Computed values

* hexagonal KTa3S6 (space group P-62m): r2SCAN meta-GGA V/N 24 Å³ per atom
* monoclinic Na3ZrF7 (space group Cm): r2SCAN meta-GGA r2SCAN band gap without spin-orbit coupling 7.09 eV